Calculated properties

formula  symmetry  method  result
α-Fe2O3  -  r2SCAN  largest altermagnetic band splitting 0.35 eV; energy by which the lowest altermagnetic ordering is favored over its best non-AM competitor 94.0 meV per magnetic atom
CaV3O7  Pnma  r2SCAN  largest altermagnetic band splitting 0.01 eV; mean altermagnetic band splitting 0.001 eV; energy by which the lowest altermagnetic ordering is favored over its best non-AM competitor 0.0 meV per magnetic atom